r2SCAN+U shifted to the HSE06 gap predicts that NaBaUO4 in I4mm, #107 has a long-wavelength limit of the optical refractive index n_∞ of 1.89, a high-frequency dielectric constant of 3.56, a real part of the complex refractive index at 589 nm of 1.92, a birefringence in the long-wavelength limit of 0.076, a birefringence at 589 nm of 0.078 and a constringence of 34.
r2SCAN+rVV10 predicts that CsRb2Sb2Cl9 in P-3m1, #164 has an electron occupation of the 5p subshell per cesium atom of 6.0, a normalized first moment of the occupied Cs 5p projected density of states about the VBM of -7.91 eV, an electron occupation of the 4p subshell per rubidium atom of 6.0, a normalized first moment of the occupied Rb 4p projected density of states about the VBM of -10.67 eV, an electron occupation of the 5s subshell per antimony atom of 1.9 and a normalized first moment of the occupied Sb 5s projected density of states about the VBM of -7.82 eV.
MPB, on r2SCAN+rVV10 with the gap of HSE06 gives MgZn2Se3 in Cc, #9 a minimum pitch between two waveguides at 1310 nm of 1559 nm.
r2SCAN+rVV10 predicts that Cs4NiP2S8 in P-1 has a normalized first moment of the occupied S 3p projected density of states about the VBM of -2.62 eV.
isotropic Eliashberg theory in r2SCAN gives AgAl8 in I4/mmm, #139 a r2SCAN-based isotropic Migdal–Eliashberg critical temperature corrected for spin-orbit interaction where applicable of 0.3 K.
r2SCAN meta-GGA gives SrCaMgGa in F-43m an ε_2 at 3 eV excluding the intraband (Drude) term of 4.9 and an ε_2 at 5 eV excluding the intraband (Drude) term of 2.8.
r2SCAN+rVV10 gives C5H11CuNO7S in P2_1, #4 an elastic stiffness constant C46 of -2.5 GPa.
r2SCAN meta-GGA predicts that Ca2AgSn8 in P4/mmm has an electron occupation of the 4d subshell per silver atom of 9.8, a centroid of the occupied Ag 4d PDOS (E_F = 0) of -5.53 eV, an electron occupation of the 5s subshell per tin atom of 1.7, a centroid of the occupied Sn 5s PDOS (E_F = 0) of -6.89 eV, an electron occupation of the 5p subshell per tin atom of 2.7 and a centroid of the occupied Sn 5p PDOS (E_F = 0) of -2.96 eV.
r2SCAN meta-GGA gives Fe5Si3 in I4/mcm, #140 a mass density of 6.67 g cm⁻³, an energy relative to competing phases of 9 meV/atom, a cohesive energy E_c of 4.90 eV/atom and a Fermi-level density of states of 0.37 per eV per atom. Measurements on Fe5Si3 (hexagonal, P63/mcm) find a density of 6.55 g/cm³.
r2SCAN+rVV10 predicts that ScTe3 in Cmcm, #63 has a D(E_F) of 0.23 per eV per atom.
r2SCAN meta-GGA predicts that HfIn in C2/m, #12 has a CIELAB lightness of 79, a colour parameter a* of 1, a b* of 1 and a CIELAB chroma C* of 1.
r2SCAN+rVV10 predicts that MgCd4Se5 in R3m, #160 (temp. 300 K) has a 100 × F_cubic/F_harmonic at classical thermal displacements of 24, a four-phonon share of heat-carrying phonon scattering in per cent of 31 and a coherences' conductivity κ_C as a percentage of total lattice thermal conductivity of 2.
r2SCAN meta-GGA predicts that Sr5Ga2As6(041) surface in Pbam, #55 has an E_vac − E_F of 3.76 eV.
DFT-LDA predicts that MgCN2 in R-3m, #166 (strained +1.5% in shear between [11-20] and [1-100]) has a calculated lowest direct bandgap of 4.316 eV.
r2SCAN meta-GGA gives Ti6Ni5Rh in C2/m, #12 a Fermi-level DOS projected onto Ti 3d orbitals (per eV per Ti atom) of 1.21, a Fermi-level DOS projected onto Ni 3d orbitals (per eV per Ni atom) of 0.56 and a Fermi-level DOS projected onto Rh 4d orbitals (per eV per Rh atom) of 0.27.
r2SCAN+rVV10 gives BiGaZrO5 in C2 a mass density of 7.28 g cm⁻³, an energy relative to competing phases of 15 meV/atom and a cohesive energy E_c of 5.74 eV/atom.
r2SCAN+U gives FeNb3(PO4)6 in R3, #146 a shear modulus G of 41.7 GPa, a Young's modulus E of 104 GPa, a Poisson ratio of 0.24, a mass density of 3.13 g cm⁻³, a K of 63.4 GPa and a universal anisotropy index (5G_V/G_R + K_V/K_R − 6) of 1.5.
r2SCAN meta-GGA gives RaAlInTe4 in I222, #23 (+2.4% uniaxial deformation along [100]) a min. optical phonon freq. at Γ (imag. as negative) of 26.24 cm-1.
r2SCAN meta-GGA gives Hf4Sb3Te5 in Pmm2, #25 an average volume per atom of 25.8 Å3/atom.
r2SCAN+rVV10 gives Cs2KYBr6 in P2_1/c, #14 an average volume per atom of 38.8 Å3/atom.
r2SCAN meta-GGA gives Ca(HSeO3)2·H2O in P-1, #2 a conduction-band effective mass of 1.70 m₀.
r2SCAN+rVV10 gives C13H9MnNO5 in Imma a size of the Mn NMR quadrupolar coupling C_Q of 19.2 MHz and a frequency of the uppermost Mn NQR line of 5.68 MHz.
r2SCAN+U gives AlVMoO6 in P42nm a largest magnetic moment from the spin density integrated over an atomic sphere of 0.82 μ_B, an average spin splitting in the highest 1 eV of occupied states of 0.035 eV, an average spin splitting in the lowest 1 eV of unoccupied states of 0.044 eV and an energy of the lowest competing magnetic order relative to the lowest altermagnetic order of 2.4 meV per magnetic atom.
r2SCAN+rVV10 gives a-Zn29.2Ge6.2W5.8O58.8 (remark: a learned potential made the glass) an ε_∞ of 3.86 and a relative permittivity ε_r (static) of 13.1.